TlInCl₂ in Fm-3m, temperature: 300 | self-consistent phonons (a learned potential corrected by r2SCAN+rVV10, on DFT's structure as the potential relaxed it when warm) | vibrational entropy at 300 K by SCPH in a potential corrected to r2SCAN: 216.8 J/(mol K)
Cs₂AcIO₆ in Fm-3m, temperature: 300 | self-consistent phonons (a learned potential corrected by r2SCAN, on DFT's structure as the potential relaxed it when warm) | vibrational entropy at 300 K by SCPH in a potential corrected to r2SCAN: 256 J/(mol K) | temperature from which it is stable by SCPH in a potential corrected to r2SCAN: 0.0 K